Within r2SCAN+rVV10, amorphous (Si0.75Ti0.25)O2 (remark: a learned potential made the glass; this method failed its lab check; its conductivities tend to be low) is found to have an AF thermal conductivity at 100 K of 0.468 W m⁻¹ K⁻¹, an AF thermal conductivity at 150 K of 0.634 W m⁻¹ K⁻¹, an AF thermal conductivity at 200 K of 0.746 W m⁻¹ K⁻¹, an AF thermal conductivity at 250 K of 0.826 W m⁻¹ K⁻¹, an AF thermal conductivity at 400 K of 0.971 W m⁻¹ K⁻¹ and an AF thermal conductivity at 500 K of 1.02 W m⁻¹ K⁻¹.

trigonal Hf3ZrBi2P2 [P3m1, no. 156] was studied in r²SCAN, where its G-modulus equals 68.8 GPa, its Young's modulus equals 173 GPa, its Poisson's ratio equals 0.26, its mass density equals 10.7 g/cm3, its bulk modulus equals 118 GPa and its elastic anisotropy index Aᵁ equals 0.61.